First-principles data

compound	space group	case	theory	remark	calculated band gap [eV]
FrRhF4	C2/c	-	HSE06	-	2.53
bismuth platinate (Bi2Pt2O7)	Fd-3m	-	HSE06	-	2.09
Ca5In2Sb	I4/mcm	-	r2SCAN	-	0.00
ordered Ag2Se0.5S0.5	I41md	-	HSE06	-	0.90
Ba3SiS5	Pnma	-	HSE06	-	3.82
Yb2PdPtSb2	P-4m2	-	HSE06	-	0.00
C12H10I3N2Sb	P-1	-	HSE06	-	2.29
Rb2MnF5	P4/mmm	-	GW (G₀W₀@r2SCAN)	-	5.57
CaNiSi2	P63/mmc	-	r2SCAN+rVV10	-	0.00
Ba6TeSe3S2	C2/m	-	HSE06	-	2.54
potassium hexabromoosmate (K2OsBr6)	C2/m	(110) surface plane, thickness t = 17.6 Å	mBEEF	-	0.24
Cu2InGaS4	I-42m	-	r2SCAN	-	0.59
CaC2-type barium carbide	-	-	r2SCAN+rVV10	-	1.83
YCuSi	P4/nmm	pressure: 6 GPa	HSE06	-	0.00
Ti11Co4Pd9	Cmmm	-	r2SCAN	-	0.00
Ba4GeTeIBr	P2/m	-	GW (G₀W₀@HSE06)	doubtful: the k-mesh, or the interpolation on it, may be too coarse	0.25